Simulation summary

r2SCAN predicts that BaLaC (P4/nmm, #129) has a unit-cell volume (Z = 2) of 189.8 Å³.
PBEsol gives YInSi₂O₇ (C2, #5) a cell volume V (22 atoms) of 274.3 Å³ and a volume per atom of 12.47 Å³.